When RbCu₂I₂Br in P2₁/m is calculated with r2SCAN+rVV10, the Br 4p PDOS per atom integrated over occupied states is 5.7 and the occupied Br 4p band centre relative to the VBM is -3.14 eV.

We ran DFT-r2SCAN on Sr₁₄Al₈Bi₃ in R3̄ and found that its net magnetic moment μ is 0.02 μ_B/atom.

We ran DFT-r2SCAN on GaSb2O6 in P42/mnm and found that its Sb 5p PDOS per atom integrated over occupied states is 1.1, its normalized first moment of the occupied Sb 5p projected density of states about EF is -8.02 eV, its O 2p PDOS per atom integrated over occupied states is 4.8 and its normalized first moment of the occupied O 2p projected density of states about EF is -6.09 eV.

We ran r2SCAN, at 300 K with vibrations on Th3Ga2S2 in R-3m and found that its vibrationally corrected r²SCAN volume at 300 K is 23.31 A^3/atom.

When Hf₄NiGe₄ in C2/m is calculated with DFT-r2SCAN, the avg. Im ε_inter for λ from 800 to 2500 nm is 29.

We ran r2SCAN+U on CaCr₃(BO₃)₄ in R32 and found that its Cr 3d PDOS per atom integrated over occupied states is 4.0, its normalized first moment of the occupied Cr 3d projected density of states about EF is -2.51 eV, its B 2p PDOS per atom integrated over occupied states is 1.0, its normalized first moment of the occupied B 2p projected density of states about EF is -5.35 eV, its O 2p PDOS per atom integrated over occupied states is 5.0 and its normalized first moment of the occupied O 2p projected density of states about EF is -3.74 eV.

We ran DFT-r2SCAN on Sr₄BiO₇ in P2₁ (temperature: 300 K) and found that its median heat-carrier MFP is 24 nm, its median group velocity vg of the heat carriers is 2.6 km/s and its median relaxation time of heat-carrying phonons is 7.5 ps.

When C20H18F4N2NiO6 in P-1 is calculated with r2SCAN+rVV10 shifted to the HSE06 gap, the n (λ = 589 nm, E at 43° to a) is 1.53, the refractive index (589 nm, 44° from c) is 1.73 and the real part of the refractive index at 589 nm with the electric field 43° off the b axis is 1.78.